[PET-MAD-S 1.6 (machine-learned potential)] SrLi2Al3 [P6/mmm] (remark: without LO-TO splitting): top zone-centre optical mode = 424 1/cm